Li₂HfO₃ (lithium hafnate) (C2/c)
functional: the study of doping limits (r2SCAN, against HSE06's band edges)
EC − EF at the n-type doping limit: 0.65 eV
EF − EV at the p-type doping limit: 1.76 eV

In₅As₃Se₃ (Pmm2)
functional: the study of doping limits (r2SCAN+rVV10, against HSE06's band edges)
EC − EF at the n-type doping limit: -0.43 eV
EF − EV at the p-type doping limit: 0.46 eV
lesser of the p-type doping limit above EV and the n-type doping limit below EC: -0.43 eV